ZnCuSn2O6 [R3] | DFT (PBEsol) | conventional cell volume (hexagonal axes, 30 atoms): 337.3 Å³
orthorhombic Y$_3$Lu$_3$Al$_2$N [#42] | PET-MAD-S 1.6 (machine-learned potential) | conventional cell volume (Z = 4): 842.6 Å³ | volume per atom: 23.41 Å³
W2AuP3 [P-6m2] | r2SCAN+rVV10 | conventional cell volume: 98.04 Å³ | number of atoms in the cell: 6
hexagonal NaAlS$_2$ [#186] | r2SCAN+rVV10 | conventional cell volume (Z = 2): 169.7 Å³